First-principles data

Within r2SCAN, YbCaC2Br (P-1) is found to have a states at Fermi level with spin-orbit coupling of 0.56 per eV per atom.